Calculated properties

Task: estimate the GFN1-xTB (tight binding) result for GaAl2PAs2 (P3m1).
Answer: volume of the unit cell (6 atoms) 132.9 Å³

Q: What does r²SCAN give for tetragonal Sn4PdIr (P4/mmm, #123)?
A: The unit cell volume is 131.7 Å³ and the number of atoms in the cell is 6.

Task: estimate the r²SCAN result for cubic GaIrRuSc (F-43m, #216).
Answer: conventional cell volume 238.7 Å³ and number of atoms in the cell 16

Task: estimate the HSE06 result for trigonal Al5Mo (P321, #150).
Answer: unit cell volume 910.8 Å³, number of atoms in the cell 60 and volume per atom 15.18 Å³

Q: What does r2SCAN+rVV10 give for RuTeCl (P1)?
A: The unit cell volume is 277.5 Å³ and the number of formula units Z is 4.

Task: estimate the r²SCAN result for triclinic Na4Sn4C6O12F6 (P-1, #2).
Answer: cell volume V (Z = 1) 441.9 Å³

Q: What does r²SCAN give for rhombohedral InAgRh2Sc4 (R-3m, #166)?
A: The conventional cell volume (hexagonal axes, 24 atoms) is 449.8 Å³.

Task: estimate the r²SCAN result for rhombohedral InScSe2 (R-3m, #166).
Answer: unit cell volume (hexagonal axes) 306.0 Å³, number of atoms in the cell 12 and volume per atom 25.50 Å³

Task: estimate the MACE-MPA-0 (machine-learned potential) result for rhombohedral YNaSSe (R3m, #160).
Answer: conventional cell volume (hexagonal axes, Z = 3) 296.5 Å³ and volume per atom 24.71 Å³

Task: estimate the r²SCAN result for tetragonal cupric oxide (CuO) (P42/m, #84).
Answer: cell volume 159.7 Å³ and number of atoms in the cell 16

Q: What does r²SCAN give for RuBeGe (I4mm)?
A: The volume of the conventional unit cell is 71.76 Å³, the number of atoms in the cell is 6 and the volume per atom is 11.96 Å³.

Task: estimate the r2SCAN+rVV10 result for tetragonal barium oxide (BaO) (P4/nmm, #129).
Answer: conventional cell volume (4 atoms) 79.08 Å³

Q: What does GGA-PBE give for Y2ZrAs2 (P4/mbm)?
A: The unit-cell volume (10 atoms) is 225.4 Å³.

Task: estimate the r²SCAN result for orthorhombic GeSi2O6 (C222, #21).
Answer: cell volume V 261.4 Å³, number of atoms in the cell 18 and volume per atom 14.52 Å³

Q: What does r2SCAN+rVV10 give for rhombohedral Sn3Au2S4 (R-3m, #166)?
A: The cell volume (hexagonal axes) is 628.0 Å³ and the number of atoms in the cell is 27.

Q: What does HSE06+D3 give for BeAl3As3I2 (C2221)?
A: The unit cell volume is 893.2 Å³ and the number of formula units Z is 4.